DFT results

| crystal | space group | functional | result |
|---|---|---|---|
| monoclinic LiAuBr₄ | P2₁/c, No. 14 | r2SCAN+rVV10 | average Li Bader charge 0.91 e; average Au Bader charge 0.53 e; average Br Bader charge -0.36 e |
| monoclinic NaLiMnO₃ | C2/m, No. 12 | r2SCAN+U | average Na Bader charge 0.86 e; average Li Bader charge 0.90 e; average Mn Bader charge 1.98 e; average O Bader charge -1.25 e |
| triclinic C₁₁H₉BrCl₂O₂ | P-1, No. 2 | r2SCAN+rVV10 | average C Bader charge 0.20 e; average H Bader charge 0.10 e; average O Bader charge -1.19 e; average Br Bader charge -0.17 e; average Cl Bader charge -0.23 e |
| orthorhombic LiO₂ | Immm, No. 71 | r²SCAN | average Li Bader charge 0.91 e; average O Bader charge -0.46 e |
| tetragonal Cr₃Rh₄Ga | I4/mmm, No. 139 | r²SCAN | average Cr Bader charge 0.88 e; average Rh Bader charge -0.77 e; average Ga Bader charge 0.41 e |
| monoclinic Na₂Zn₂(C₂O₄)₃·2H₂O | P2₁/c, No. 14 | r2SCAN+rVV10 | average Na Bader charge 0.90 e; average Zn Bader charge 1.43 e; average H Bader charge 0.65 e; average C Bader charge 1.75 e; average O Bader charge -1.27 e |
| CuZn2Ga | Cmcm | r²SCAN | average Cu Bader charge -0.41 e; average Zn Bader charge 0.17 e; average Ga Bader charge 0.06 e |
| MgPd2Sn | P4/mmm | r²SCAN | average Mg Bader charge 1.61 e; average Pd Bader charge -0.98 e; average Sn Bader charge 0.35 e |
| monoclinic Cm₃SiS₆Cl | P2₁, No. 4 | r²SCAN | ⟨q_Bader⟩(Cm) 1.91 e; average Si Bader charge 2.71 e; average S Bader charge -1.28 e; average Cl Bader charge -0.75 e |
| Ag6Al5 | Cm | r²SCAN | average Ag Bader charge -0.56 e; average Al Bader charge 0.68 e |
| orthorhombic La₅PdGe₂ | Pbam, No. 55 | r²SCAN | average La Bader charge 1.16 e; average Pd Bader charge -1.95 e; average Ge Bader charge -1.93 e |
| triclinic C₁₂H₂₂CdN₄O₁₄ | P-1, No. 2 | r2SCAN+rVV10 | average N Bader charge -1.32 e; average H Bader charge 0.47 e; average Cd Bader charge 1.38 e; average C Bader charge 0.91 e; average O Bader charge -1.25 e |
| perovskite CaRhO₃ | - | r²SCAN | average Ca Bader charge 1.60 e; average Rh Bader charge 1.59 e; average O Bader charge -1.06 e |
| rhombohedral Ba₂Pd₂Al | R-3m, No. 166 | r2SCAN+rVV10 | average Ba Bader charge 0.78 e; average Pd Bader charge -1.47 e; average Al Bader charge 1.39 e |
| Hf5Ni2Pt | Ibam | r²SCAN | average Hf Bader charge 1.27 e; average Ni Bader charge -1.74 e; average Pt Bader charge -2.87 e |
| triclinic C₃₂H₂₆N₂O₁₂ | P-1, No. 2 | r2SCAN+rVV10 | average C Bader charge 0.38 e; average H Bader charge 0.18 e; average O Bader charge -1.20 e; average N Bader charge -1.26 e |
| Ba4UTi3O12 | I4/mmm | r2SCAN+U | average Ba Bader charge 1.58 e; average U Bader charge 2.74 e; average Ti Bader charge 2.27 e; average O Bader charge -1.32 e |
| monoclinic C₂H₅O₆P | P2₁/c, No. 14 | r2SCAN+rVV10 | average C Bader charge 1.08 e; average H Bader charge 0.45 e; average P Bader charge 3.89 e; average O Bader charge -1.39 e |
| KSr2TaO5 | Immm | r²SCAN | average K Bader charge 0.85 e; average Sr Bader charge 1.58 e; average Ta Bader charge 2.97 e; average O Bader charge -1.40 e |
| monoclinic Pb₆PoS₅ | C2/m, No. 12 | r2SCAN+rVV10 | average Pb Bader charge 0.98 e; average Po Bader charge -0.64 e; average S Bader charge -1.05 e |
| tetragonal TiV₅Mn₄ | P4/mmm, No. 123 | r²SCAN | average Ti Bader charge 0.68 e; average V Bader charge 0.37 e; average Mn Bader charge -0.63 e |
| Hf2Mn | C2/m | r²SCAN | average Hf Bader charge 0.56 e; average Mn Bader charge -1.12 e |
| K3Fe(CN)6 | P21/c | r²SCAN | average K Bader charge 0.89 e; average Fe Bader charge 1.22 e; average C Bader charge 0.82 e; average N Bader charge -1.46 e |
| CaYPd2 | P4/mmm | r²SCAN | average Ca Bader charge 1.34 e; average Y Bader charge 1.66 e; average Pd Bader charge -1.50 e |
| monoclinic AgGa₂Te₃I | Cm, No. 8 | r2SCAN+rVV10 | average Ag Bader charge 0.18 e; average Ga Bader charge 0.74 e; average Te Bader charge -0.43 e; average I Bader charge -0.37 e |
| monoclinic SiAsS₃ | C2/m, No. 12 | r2SCAN+rVV10 | average Si Bader charge 2.64 e; average As Bader charge 0.67 e; average S Bader charge -1.10 e |
| VNi12Ge3 | P4/mmm | r²SCAN | average V Bader charge 1.17 e; average Ni Bader charge -0.15 e; average Ge Bader charge 0.20 e |
| cubic MgTiRhPd | F-43m, No. 216 | r²SCAN | average Mg Bader charge 1.58 e; average Ti Bader charge 1.49 e; average Rh Bader charge -1.65 e; average Pd Bader charge -1.43 e |
| monoclinic BaSr₅Au₄ | C2/m, No. 12 | r²SCAN | average Ba Bader charge 1.10 e; average Sr Bader charge 1.17 e; average Au Bader charge -1.74 e |
| Fe2RhCl8 | Cm | r2SCAN+U+rVV10 | average Fe Bader charge 1.46 e; average Rh Bader charge 1.00 e; average Cl Bader charge -0.49 e |
| monoclinic Ca₅FeO₆ | C2/m, No. 12 | r2SCAN+U | average Ca Bader charge 1.52 e; average Fe Bader charge 1.37 e; average O Bader charge -1.50 e |
| Ag7Se3F | Cm | r²SCAN | average Ag Bader charge 0.35 e; average Se Bader charge -0.57 e; average F Bader charge -0.77 e |